First-principles data

r²SCAN predicts that trigonal intermetallic Ca₂MgAu₃ in P3̄m1 has an avg. Bader vol. (Ca) of 13.0 Å³, an avg. Bader vol. (Mg) of 7.2 Å³ and an avg. Bader vol. (Au) of 32.3 Å³.
r²SCAN+rVV10 gives monoclinic thallium neptunium tin sulfide (Tl₃NpSn₂S₆) in C2/m a S 3p partial density of states at the Fermi level per eV per S atom of 0.34.
r²SCAN predicts that monoclinic intermetallic Ti₃CuAl₂ in P2/m has a room-temperature resistivity of 36.1 μΩ cm.
HSE gives a (011)-oriented triclinic Pd₃(AsO₄)₂ surface in P1̄ (terminated by Pd over 2 O, from the bulk band edges) an E_vac − E_VBM of 7.57 eV.
r²SCAN+rVV10 gives triclinic ZnIn₂Te₂Se₂ in P1 (for T = 300 K) a lattice thermal conductivity (kL) of 4.3 W/(m·K), a monoisotopic lattice thermal conductivity of 4.3 W/(m·K), a lattice thermal conductivity of a polycrystal with 100 nm grains of 2.3 W/(m·K), a lattice heat diffusivity of 3.2 mm²/s, an isochoric heat capacity per unit volume of 1.33 MJ/(m³ K) and a heat-capacity-weighted anharmonic linewidth (% of frequency) of 1.1.
r²SCAN shifted to the HSE06 gap predicts that orthorhombic cesium plutonium oxide (Cs₄Pu₃O₁₀) in Amm2 has a theoretical absorption edge offset above Eg of 0.42 eV, an E_onset (direct absorption, α = 10/μm) of 2.56 eV, a direct absorption coefficient at 589 nm of 0.30 per μm and an ideal PCE at 0.5 μm absorber thickness (direct transitions only) of 15.0 %.
HSE gives Ca3Co4Ga2 in C2/m a theoretical electronic band gap of 0.00 eV.
MACE-MPA-0 (machine-learned potential) predicts that CrB-type strontium monosilicide (remark: without LO-TO splitting) has a highest Γ-point phonon frequency of 292 1/cm.